Computed values

DFT-PBEsol predicts that EuMg2Au (Cmcm) has a volume of the conventional unit cell (Z = 4) of 380.8 Å³ and a volume per atom of 23.80 Å³.

DFT-PBEsol gives titanium platinum phosphide (TiPt5P) (P4/mmm) a unit cell volume of 104.7 Å³ and a number of atoms in the cell of 7.

r2SCAN+SOC gives titanium nickel arsenide (Ti6NiAs2) (P-62m) a volume of the unit cell (9 atoms) of 139.8 Å³.

DFT-HSE06 gives Ca2O5Sb2 (P21/m) a cell volume of 309.8 Å³ and a number of formula units Z of 2.

MACE-MPA-0 (machine-learned potential) predicts that MgO2SV (P4/mmm) has a unit cell volume (5 atoms) of 74.47 Å³.

DFT-PBEsol gives intermetallic PtRh4Ni3 (Pmm2) a volume of the unit cell (Z = 1) of 101.5 Å³.

DFT-HSE06 gives tetragonal double perovskite GaO6SbSr2 a unit cell volume (20 atoms) of 243.0 Å³.

HSE12s predicts that Mg3SnTe4 (P4/mmm) has a cell volume V of 221.9 Å³, a number of atoms in the cell of 8 and a volume per atom of 27.73 Å³.

PET-OMAD-S (machine-learned potential) predicts that A15 GaMo3 has a unit-cell volume (Z = 2) of 118.4 Å³ and a volume per atom of 14.80 Å³.

GFN1-xTB (tight binding) predicts that Mo3SnSe8 (Pmm2) (remark: doubtful: it relaxed to a cell whose proportions differ from the given one's by over 8%) has a cell volume (Z = 1) of 244.2 Å³.

DFT-r2SCAN gives potassium niobium oxide (KNb2O5) (Cmmm) a cell volume V of 199.8 Å³, a number of formula units Z of 2 and a volume per atom of 12.49 Å³.

OFR2 predicts that intermetallic HfRuCoGa (F-43m) has a volume of the conventional unit cell (16 atoms) of 224.1 Å³.

HSE06+D3 gives Cu3SbTe2Br2 (Pmma) a volume of the unit cell (Z = 2) of 401.4 Å³ and a volume per atom of 25.09 Å³.

rev-vdW-DF2 predicts that alpha-MoO3 (Pnma) has a volume of the conventional unit cell (Z = 4) of 204.3 Å³.

DFT-r2SCAN gives ZrGeTe (I4/mmm) a unit cell volume of 525.6 Å³ and a number of formula units Z of 8.

MACE-MPA-0 (machine-learned potential) predicts that Pb2BiTaO6 (P4/mmm) has a volume of the conventional unit cell (10 atoms) of 156.3 Å³ and a volume per atom of 15.63 Å³.